VTc(100) (Pm-3m)/Sr4As2O(001) (I4/mmm) junction | r2SCAN+rVV10 | shortest interatomic distance across the interface: 2.58 Å | interface dipole potential step ΔV: 1.74 eV
PdCoO2(01-12) (R-3m)/GaAs(110) (F-43m) junction | r2SCAN+rVV10 | shortest interatomic distance across the interface: 1.90 Å | interface dipole potential step ΔV: 0.54 eV
SiO2(100) (P41212)/Si(111) (Fd-3m) junction, coincidence cell 2 | r2SCAN+rVV10 | shortest interatomic distance across the interface: 1.66 Å
YbHg(110) (Pm-3m)/Cu2ZnGeS4(110) (I-42m) junction, coincidence cell 2 | r2SCAN+rVV10 | shortest interatomic distance across the interface: 2.58 Å | interface dipole potential step ΔV: -1.76 eV
SrMg(110) (Pm-3m)/GdNbO4(110) (C2/c) junction | r2SCAN+rVV10 | shortest interatomic distance across the interface: 2.41 Å | interface dipole potential step ΔV: 1.56 eV
Pnma NiGe(001) on I-42m Cu2CdSnS4(001) | r2SCAN+rVV10 | shortest interatomic distance across the interface: 2.23 Å | interface dipole potential step ΔV: -0.155 eV
C2/m Ni3Sn4(001) on Pm-3m BaSnO3(100) | r2SCAN+rVV10 | shortest interatomic distance across the interface: 2.06 Å | interface dipole potential step ΔV: 0.541 eV
R-3m PtTe(0001) on R-3c AlF3(0001) | r2SCAN+rVV10 | shortest interatomic distance across the interface: 3.11 Å | interface dipole potential step ΔV: -0.13 eV
Pnma SrNbO3(010) on Fm-3m MgO(100) | r2SCAN+rVV10 | shortest interatomic distance across the interface: 2.16 Å | interface dipole potential step ΔV: 0.0526 eV
Pnma Sr3GeO(010) on P3221 SiO2(01-11) | r2SCAN+rVV10 | shortest interatomic distance across the interface: 1.60 Å
Tl(0001) (P63/mmc)/La2O2Se(0001) (P-3m1) junction | r2SCAN+rVV10 | shortest interatomic distance across the interface: 2.82 Å | interface dipole potential step ΔV: 0.683 eV
Zr(10-10) (P63/mmc)/Cu2CdSiS4(110) (Pmn21) junction | r2SCAN+rVV10 | shortest interatomic distance across the interface: 2.57 Å | interface dipole potential step ΔV: -0.44 eV
PtSi(101) (Pnma)/Mg3BN3(10-10) (P63/mmc) junction | r2SCAN+rVV10 | shortest interatomic distance across the interface: 1.87 Å | interface dipole potential step ΔV: 1.91 eV
Nb2C(100) (Pnma)/KSmS2(10-11) (R-3m) junction | r2SCAN+rVV10 | shortest interatomic distance across the interface: 2.49 Å | interface dipole potential step ΔV: 0.93 eV
ScAl3(110) (Pm-3m)/CaO(100) (Fm-3m) junction | r2SCAN+rVV10 | shortest interatomic distance across the interface: 2.08 Å | interface dipole potential step ΔV: 2.27 eV
Ni3B(010) (Pnma)/SiGe(110) (F-43m) junction | r2SCAN+rVV10 | shortest interatomic distance across the interface: 2.13 Å | interface dipole potential step ΔV: 0.03 eV